{"compound": "BaTmCuS3", "space_group": "No. 62", "method": "DFT-r2SCAN", "unit-cell volume [Å³]": 563.3, "number of atoms in the cell": 24}
{"compound": "Ho6WO12", "space_group": "No. 148", "method": "DFT-PBE", "unit-cell volume (hexagonal axes) [Å³]": 772.4, "number of formula units Z": 3, "volume per atom [Å³]": 13.55}
{"compound": "RaI4", "space_group": "No. 2", "method": "DFT-r2SCAN", "unit-cell volume (Z = 2) [Å³]": 461.5, "volume per atom [Å³]": 46.15}
{"compound": "olivine MnFeSiO4", "method": "r2SCAN+U", "unit-cell volume [Å³]": 318.4, "number of atoms in the cell": 28, "volume per atom [Å³]": 11.37}
{"compound": "BeMnAlBO6", "space_group": "No. 14", "method": "DFT-HSE06", "unit-cell volume (Z = 4) [Å³]": 314.0, "volume per atom [Å³]": 7.850}
{"compound": "In2GaN2Sb", "space_group": "P3m1", "method": "DFT-PBE", "unit-cell volume (Z = 1) [Å³]": 117.7}
{"compound": "NaThCuS3", "space_group": "Cmcm", "method": "DFT-PBEsol", "unit-cell volume (24 atoms) [Å³]": 526.1}
{"compound": "Ba2PtAuBi6", "space_group": "No. 225", "method": "r2SCAN+rVV10", "unit-cell volume (40 atoms) [Å³]": 1376, "volume per atom [Å³]": 34.41}
{"compound": "PbSi5Ge5C", "space_group": "Cm", "method": "GFN1-xTB (tight binding)", "unit-cell volume (Z = 2) [Å³]": 526.5, "volume per atom [Å³]": 21.94}
{"compound": "La3CuSiS7", "space_group": "No. 173", "method": "PET-OMat-S (machine-learned potential)", "unit-cell volume (Z = 2) [Å³]": 544.3}
{"compound": "InAlO3", "space_group": "No. 8", "method": "DFT-PBEsol", "unit-cell volume [Å³]": 221.6, "number of atoms in the cell": 20, "volume per atom [Å³]": 11.08}
{"compound": "LaYCu2S2Te2", "space_group": "No. 7", "method": "PET-MAD-S 1.6+D3(BJ) (machine-learned potential)", "unit-cell volume [Å³]": 356.6, "number of formula units Z": 2, "volume per atom [Å³]": 22.29}
{"compound": "LiGe2ICl4", "space_group": "No. 5", "method": "rev-vdW-DF2", "unit-cell volume [Å³]": 418.6, "number of atoms in the cell": 16}
{"compound": "TiW3S7Te", "space_group": "No. 156", "method": "optB86b-vdW", "unit-cell volume [Å³]": 228.0, "number of formula units Z": 1}
{"compound": "Ga2Al2BP5", "space_group": "No. 160", "method": "DFT-HSE06", "unit-cell volume (hexagonal axes, 30 atoms) [Å³]": 561.0}
{"compound": "AgGaHf2O6", "space_group": "P4/mmm", "method": "MACE-MPA-0 (machine-learned potential)", "unit-cell volume (10 atoms) [Å³]": 138.3}
{"compound": "Y2SSe2", "space_group": "No. 12", "method": "DFT-r2SCAN", "unit-cell volume [Å³]": 555.9, "number of formula units Z": 4, "volume per atom [Å³]": 27.79}
{"compound": "SrY5Zn6", "space_group": "Cmmm", "method": "DFT-r2SCAN", "unit-cell volume [Å³]": 564.0, "number of atoms in the cell": 24}
{"compound": "Ta3Ge5", "space_group": "No. 47", "method": "revTPSS", "unit-cell volume [Å³]": 131.9, "number of atoms in the cell": 8}
{"compound": "Zr8Pt2AgAu", "space_group": "No. 139", "method": "DFT-PBEsol", "unit-cell volume (24 atoms) [Å³]": 480.1}
{"compound": "tetragonal CsAgCl2", "method": "DFT-r2SCAN", "unit-cell volume [Å³]": 252.4, "number of atoms in the cell": 8}
{"compound": "Na2InBiI6", "space_group": "No. 146", "method": "DFT-r2SCAN", "unit-cell volume (hexagonal axes, 30 atoms) [Å³]": 1260}
{"compound": "Sn2GeSi2", "space_group": "No. 160", "method": "GFN1-xTB (tight binding)", "unit-cell volume (hexagonal axes) [Å³]": 798.6, "number of formula units Z": 6}
{"compound": "Sc4CoPd2Zn", "space_group": "No. 166", "method": "DFT-HSE06", "unit-cell volume (hexagonal axes) [Å³]": 419.7, "number of atoms in the cell": 24}